DFT results

When Ag2F8NiRh in P2/m is calculated with r2SCAN+U, the field gradient Vzz (Rh) is 8.05 ×10²¹ V/m² and the field gradient's asymmetry (Rh) is 0.60.